Computed values

## CuAl3P2Se2 in P-4m2
HSE06, with r2SCAN's spin-orbit correction results
calculated cell absorber Eg: 1.88 eV

## silver aluminum ditelluride (AgAlTe2) in I-42d
HSE06, with r2SCAN's spin-orbit correction results
calculated cell absorber Eg: 1.93 eV
experimental value: band gap = 2.27 eV (chalcopyrite, direct)